Calculated properties

| Compound | Symmetry | Theory | Cell volume V (hexagonal axes) [Å³] | Number of formula units Z |
|---|---|---|---|---|
| rhombohedral Li₄Tl₂CS | R3̄m, #166 | AM05 | 436.6 | 3 |